Calculated properties

compound; space group; theory; remark; result
CsTlI2; P-3m1; PBEsol; -; "cell volume V 190.9 Å³; number of formula units Z 1"
hexagonal AuMn3Ta2; P63/mmc; r²SCAN; -; "volume of the unit cell 167.0 Å³; number of atoms in the cell 12"
SrPdFeGe2; F222; SevenNet-l3i5 (machine-learned potential); -; unit-cell volume (20 atoms) 390.1 Å³
rhombohedral LuHCl; R-3m; r2SCAN+rVV10; -; cell volume (hexagonal axes, Z = 6) 302.8 Å³
monoclinic Hf2Au2O5; P2/m; r²SCAN; -; unit cell volume (72 atoms) 1016 Å³
cubic Mn7Pd; Fm-3m; LDA; doubtful; cell volume V (Z = 4) 339.7 Å³
La4Ni3O10; Cmce; r2SCAN0; -; conventional cell volume (Z = 4) 822.1 Å³
monoclinic CuMgO2; P21/m; PBEsol; -; "volume of the unit cell (Z = 4) 158.3 Å³; volume per atom 9.892 Å³"
NiAg2Cu3Sn6; P3m1; PBEsol; -; "cell volume 231.0 Å³; number of formula units Z 1"
rhombohedral InAg3F6; R-3; r2SCAN+rVV10; -; "unit-cell volume (hexagonal axes, 60 atoms) 872.4 Å³; volume per atom 14.54 Å³"
VRu3B; Pm-3m; r2SCAN+rVV10; -; "volume of the conventional unit cell 63.66 Å³; number of atoms in the cell 5"
monoclinic ErNd2Cs3S6; C2/m; r2SCAN+rVV10; -; "cell volume V 717.4 Å³; number of atoms in the cell 24; volume per atom 29.89 Å³"
tetragonal ordered YTiSi0.75Ge0.25; I4mm; HSE03; -; unit cell volume (24 atoms) 493.8 Å³
monoclinic VAgCs2Cl6; C2/m; r2SCAN+U+rVV10; -; "unit-cell volume 558.2 Å³; number of atoms in the cell 20; volume per atom 27.91 Å³"
tetragonal IrRuSc2; P4/mmm; r²SCAN; -; volume of the unit cell (Z = 1) 65.89 Å³
rhombohedral YBO3; R-3c; r²SCAN; -; "unit cell volume (hexagonal axes) 356.4 Å³; number of formula units Z 6"